First-principles data

When triclinic C11H10N2 [P-1] is calculated with r2SCAN+rVV10, the energy above hull (E_hull) is 260 meV atom⁻¹, the cohesion energy is 5.04 eV per atom and the volumetric mass density is 1.33 g/cc.
When monoclinic Ba5Ga6O14 [P21/c] is calculated with r2SCAN, the modulus of rigidity is 33 GPa and the Young's modulus of elasticity is 88 GPa.
When tetragonal CuAu6Al [I4/mmm] is calculated with r2SCAN, the ⟨V_Bader⟩(Cu) is 11.0 Å3, the ⟨V_Bader⟩(Au) is 19.0 Å3 and the ⟨V_Bader⟩(Al) is 6.0 Å3.
We ran r2SCAN+rVV10 on orthorhombic Na3Ba2SrBiSb2 [Amm2] and found that its energy above hull (E_hull) is 2 meV atom⁻¹, its cohesion energy is 3.01 eV per atom, its volumetric mass density is 4.77 g/cc and its formation energy per atom including spin-orbit coupling is -1.017 eV per atom.